r²SCAN run on PbO2 (I-42d) finished: unit cell volume = 252.5 Å³, number of atoms in the cell = 12, volume per atom = 21.04 Å³
PBE run on IrSr2Si5 (Amm2) finished: unit cell volume = 322.1 Å³, number of atoms in the cell = 16, volume per atom = 20.13 Å³
PBEsol run on TaCs3S2Se2 (Fmm2) finished: unit cell volume = 1202 Å³, number of formula units Z = 4
SCAN run on ScLuAl2O6 (P21/c) finished: unit cell volume = 220.5 Å³, number of formula units Z = 2
MS0 run on RhZr2Mg (P4mm) finished: unit cell volume = 78.29 Å³, number of formula units Z = 1, volume per atom = 19.57 Å³
PBE+D3(BJ) run on AlB3P4 (Imm2) finished: unit cell volume (Z = 2) = 269.2 Å³
r²SCAN run on Mg5HgTe6 (Cm) finished: unit cell volume = 815.9 Å³, number of formula units Z = 2, volume per atom = 34.00 Å³
r²SCAN run on MgLaScO4 (I4mm) finished: unit cell volume = 171.7 Å³, number of formula units Z = 2, volume per atom = 12.26 Å³
r²SCAN run on Nb2ScO6 (P4_2/mnm) finished: unit cell volume = 213.8 Å³, number of atoms in the cell = 18
HSE06 run on BeMgTe2 (Pna2_1) finished: unit cell volume = 441.0 Å³, number of formula units Z = 4
r²SCAN run on Pd2AcBaP2 (P2_1) finished: unit cell volume = 282.7 Å³, number of formula units Z = 2
PBEsol run on Bi2Lu3SbO6 (C2/m) finished: unit cell volume (Z = 2) = 409.9 Å³
r²SCAN run on ZnLu2Mg (P4/mmm) finished: unit cell volume = 92.70 Å³, number of formula units Z = 1
r²SCAN run on Co2CuSi2 (P4/mbm) finished: unit cell volume = 110.2 Å³, number of formula units Z = 2
r²SCAN+SOC run on ordered Ge0.8Si0.2 (R3m) finished: unit cell volume (hexagonal axes, 30 atoms) = 666.0 Å³
r²SCAN run on Ni3GaC (R-3m) finished: unit cell volume (hexagonal axes, Z = 3) = 157.6 Å³